DFT results

With r²SCAN+U, we obtain for PbMn2SnO6 (R3) an energy above the hull (EAH) of 106 meV/atom, a ρ of 7.22 g/cm3 and a DFT+SOC formation energy of -1.732 eV atom⁻¹.

Calculations on tetragonal CsMg$_4$P$_3$ (P4/mmm) with r²SCAN+rVV10 yield an energy above the hull (EAH) of 0.0 meV/atom, a cohesive energy of the solid of 3.15 eV atom⁻¹ and a ρ of 2.70 g/cm3.

Calculations on NdZnAsO (P4/nmm) with r2SCAN (remark: 4f levels left out) yield an energy above the hull (EAH) of 0.0 meV/atom and a ρ of 6.77 g/cm3.

With r2SCAN, we obtain for cubic K$_4$Pa$_3$NpO$_{12}$ (Im$\bar{3}$m) an energy above the hull (EAH) of 11 meV/atom, a cohesive energy of the solid of 6.32 eV atom⁻¹, a ρ of 6.51 g/cm3 and a DFT+SOC formation energy of -3.291 eV atom⁻¹.